[r²SCAN] Ni2TbGe2 [No. 139]: 400–700 nm absorption cross section per volume of a sphere in water in the small-particle limit = 20 μm²/μm³, 700–1350 nm absorption cross section per volume of a sphere in water in the small-particle limit = 8.7 μm²/μm³
[r²SCAN] Ni3Zr3Ge2Si [No. 189]: calculated Eg = 0.0 eV
[r²SCAN] Ca3Pt4Ge4 [Immm]: CIELAB lightness L* = 74, CIE 1976 a* coordinate = -1, b* = 4, CIELAB chroma C* = 4
[r²SCAN] tantalum nitride [No. 189], +1.6% (0001) biaxial strain, out-of-plane dimension fixed: softest optical mode frequency at q = 0 (negative if unstable) = 145.1 1/cm
[r²SCAN] YNi4Al [Cmmm]: CIELAB lightness L* = 82, CIE 1976 a* coordinate = -1, b* = 6, CIELAB chroma C* = 6
[r²SCAN] Mo2WNb [No. 123]: zz component of the Nb electric-field-gradient tensor in its principal axis system = -0.33 ×10²¹ V/m², niobium electric field gradient (EFG) asymmetry parameter = 0.00, magnitude of e²qQ/h at the Nb site = 2.58 MHz, position of the highest-frequency peak in the niobium NQR spectrum = 0.431 MHz, zz component of the W electric-field-gradient tensor in its principal axis system = 2.68 ×10²¹ V/m², tungsten electric field gradient (EFG) asymmetry parameter = 0.00
[r2SCAN+rVV10] In2Mg2SeS4 [No. 164], calculated at 600 K: frequency at 50% cumulative lattice thermal conductivity for 100 nm grains = 69 1/cm, frequency at 90% cumulative lattice thermal conductivity for 100 nm grains = 116 1/cm
[HSE] FeLiF4 [No. 65]: longest Fe bond length in the first coordination shell = 1.984 Å
[r²SCAN] Ga4AuIrY2 [No. 38]: occupation n_4s per Ga atom = 1.1, mean energy of the filled gallium 4s states measured from the Fermi level = -6.81 eV, occupation n_4p per Ga atom = 2.3, mean energy of the filled gallium 4p states measured from the Fermi level = -3.19 eV
[r2SCAN+rVV10 shifted to the HSE06 gap] CdTbRbBr6 [No. 163] (remark: 4f levels left out): threshold energy for direct absorption of 1 per micrometer = 4.71 eV, calculated absorption onset relative to the band gap = 0.05 eV, threshold energy for direct absorption of 10 per micrometer = 5.06 eV, α at 589 nm (direct transitions only) = 0.00 per μm, ideal PCE at 0.5 μm absorber thickness (direct transitions only) = 0.0 %
[r²SCAN] CoVSb [No. 216]: magnetic moment at the V site = 1.56 μB, magnetic moment at the Co site = -0.73 μB, magnetic moment at the Sb site = -0.05 μB
[r²SCAN] Ir3Mn [No. 221]: softest optical mode frequency at q = 0 (negative if unstable) = 98.48 1/cm